formula; space group; method; result
K3SrF7; Cm; DFT-r2SCAN; "unit cell volume (22 atoms) 431.6 Å³; volume per atom 19.62 Å³"
HfSiC₂; P3m1; DFT-PBE; "unit cell volume 53.52 Å³; number of atoms in the cell 4"
GaO; Imm2; DFT-r2SCAN; "conventional cell volume 123.2 Å³; number of atoms in the cell 8"
beta-GaS; -; OFR2; "volume of the conventional unit cell 175.8 Å³; number of atoms in the cell 8; volume per atom 21.98 Å³"
Sr₂CuSi; R3m; PET-OMAD-S (machine-learned potential); volume of the unit cell (hexagonal axes, Z = 3) 364.8 Å³
RuPdPtNi; Pmmm; DFT-PBE; "volume of the unit cell (4 atoms) 55.71 Å³; volume per atom 13.93 Å³"
Ge₃Sn₃N₈; P6̄; DFT-PBE; "cell volume V 205.8 Å³; number of formula units Z 1"
ZrTi₂SnO₈; Imm2; WC; cell volume (24 atoms) 276.9 Å³
ThFeAl₄; Pmma; DFT-r2SCAN; cell volume (Z = 2) 211.4 Å³
Y₄IrTe₃; Cmmm; DFT-r2SCAN; "cell volume V 459.2 Å³; number of atoms in the cell 16"
Ba2CaNAs; P4/mmm; MS2; "unit cell volume 140.7 Å³; number of atoms in the cell 5"
Ni₄AlAs₃; P6̄m2; DFT-r2SCAN; volume of the unit cell (8 atoms) 111.4 Å³
GdTa₃O₉; P1̄; DFT-r2SCAN; "unit cell volume (Z = 4) 698.4 Å³; volume per atom 13.43 Å³"
hexagonal Ce₃Al; -; r2SCAN+rVV10; conventional cell volume (Z = 2) 206.0 Å³
alpha-CoSn₃; -; DFT-r2SCAN; unit-cell volume (Z = 8) 676.2 Å³
MnCoFe₂; C2/m; PET-OMat-S (machine-learned potential); "unit cell volume 88.89 Å³; number of formula units Z 2; volume per atom 11.11 Å³"
MnIrCoGe; F4̄3m; DFT-HSE06; unit cell volume (Z = 4) 212.3 Å³
HfNi₃; R3̄m; DFT-r2SCAN; volume of the conventional unit cell (hexagonal axes, Z = 9) 452.9 Å³
HgTlF₆; P1̄; r2SCAN+D3(BJ); unit cell volume (8 atoms) 123.1 Å³
RhSbSe; P213; DFT-r2SCAN; "unit cell volume 241.1 Å³; number of atoms in the cell 12"
HfFeSi; Pnma; PET-OMat-S (machine-learned potential); unit-cell volume (12 atoms) 173.6 Å³
Ga₂AlAs₃; Imm2; DFT-PBE; "cell volume 284.1 Å³; number of formula units Z 2"
Ga₃N₂As; P6₃mc; PET-OMAD-S (machine-learned potential); "unit cell volume (Z = 2) 175.1 Å³; volume per atom 14.59 Å³"
AuScI₄; C2/m; PET-MAD-S 1.6+D3(BJ) (machine-learned potential); "unit cell volume 408.6 Å³; number of atoms in the cell 12"
BaBiF₇; Pa3̄; DFT-r2SCAN; "volume of the conventional unit cell (Z = 8) 1015 Å³; volume per atom 14.10 Å³"
TiPd7Cu4; P-3m1; DFT-PBEsol; "unit cell volume 163.5 Å³; number of atoms in the cell 12"
NaSr₃Zr₄(AsO₄)₈; P1; r2SCANh; "cell volume 719.0 Å³; number of formula units Z 1"
Pt₂Bi₃P; P2₁; PET-OMat-S (machine-learned potential); unit cell volume (12 atoms) 285.6 Å³
K2PdP2; Cmcm; r2SCAN+rVV10; volume of the conventional unit cell (Z = 4) 514.0 Å³
LaLuAl2O6; I-42m; DFT (LDA); "cell volume (Z = 2) 200.6 Å³; volume per atom 10.03 Å³"
Ta₄MoIr₃; I4/mmm; DFT-r2SCAN; "unit cell volume (Z = 2) 260.4 Å³; volume per atom 16.28 Å³"
CsGa₃F₈; P4/nmm; r2SCAN+rVV10; "unit-cell volume 354.0 Å³; number of formula units Z 2"